Simulation summary

Calculations on SrCuZn(PO4)2 (P-1) with r²SCAN+U yield a mean spins with what they induce (Cu) of 1 μB.
Calculations on Li6CuCl8 (I4/mmm) with r²SCAN+U yield a mean spins with what they induce (Cu) of 1 μB.
Calculations on Co2GaGe (P4/mmm) with r2SCAN meta-GGA yield a mean spins with what they induce (Co) of 0.72 μB.
Calculations on Fe2Al3 (I4/mmm) with r2SCAN meta-GGA (remark: The state that began with all its spins parallel has lost its moments, and lies 38 meV per spin above this order in r2SCAN, which is far less than parallel spins do in the model. So its spins don't follow the model, and none of these values can be relied on) yield a mean spins with what they induce (Fe) of 0.99 μB.
Calculations on Sc6MnGa5 (Immm) with r2SCAN meta-GGA yield a mean spins with what they induce (Mn) of 2.32 μB.
Calculations on MoPt12Al3 (P4/mmm) with r2SCAN meta-GGA yield a mean spins with what they induce (Mo) of 0.68 μB.
With r2SCAN meta-GGA, we obtain for CoNi2Zn4 (I4/mmm) (remark: The state that began with all its spins parallel has lost its moments, and lies 22 meV per spin above this order in r2SCAN, which is far less than parallel spins do in the model. So its spins don't follow the model, and none of these values can be relied on) a mean spins with what they induce (Co) of 0.57 μB.
With r²SCAN+U, we obtain for MnTiWO6 (P-31c) a mean spins with what they induce (Mn) of 5 μB.
Calculations on C6H8CoO4 (P2/c) with r²SCAN+rVV10 yield a mean spins with what they induce (Co) of 3 μB.
Calculations on KNaAgF6 (C2) with r2SCAN meta-GGA yield a mean spins with what they induce (Ag) of 1 μB.
With r2SCAN meta-GGA, we obtain for ordered Ba0.5Sr0.5Fe2O4 (P-31m) a mean spins with what they induce (Fe) of 4.57 μB.
Calculations on Zn(VO)2(PO4)2 (Fdd2) with r²SCAN+U yield a mean spins with what they induce (V) of 1 μB.
With r²SCAN+rVV10, we obtain for C20H14MnO10 (P-1) a mean spins with what they induce (Mn) of 5 μB.
With r2SCAN meta-GGA, we obtain for Y6RhO12 (R-3) a mean spins with what they induce (Rh) of 3 μB.
Calculations on CsGdTe4 (P4/nbm) with r²SCAN+rVV10 yield a mean spins with what they induce (Gd) of 7 μB.
Calculations on ZnMnSnO4 (Imma) with r²SCAN+U yield a mean spins with what they induce (Mn) of 5 μB.